| compound | space group | functional | ΘD (elastic) [K] | experiment |
|---|---|---|---|---|
| trigonal HfWC | P3m1, #156 | r²SCAN | 404.1 | - |
| rock-salt yttrium monoselenide | - | r²SCAN | 284.6 | - |
| NiAs-type lanthanum monoiodide | - | GGA-PBEsol | 235.2 | - |
| hexagonal sodium | P6_3/mmc, #194 | PET-OMAD-S (machine-learned potential) | 163.3 | Debye temperature 159 K (hcp, calorimetric, low-temperature limit) |